Calculated properties

Compound  Symmetry  Method  Result
ScMgCu4Al2  P4/mmm, No. 123  r²SCAN  absorption cross section per unit volume of a small sphere in water from 400 to 700 nm 18 μm²/μm³; absorption cross section per unit volume of a small sphere in water from 700 to 1350 nm 4.9 μm²/μm³
AgPdPtF6  P42nm  r²SCAN  energy above the convex hull 111 meV per atom; atomization energy per atom 3.30 eV/atom; ρ_calc 6.48 g cm⁻³; E_form (SOC) -1.319 eV/atom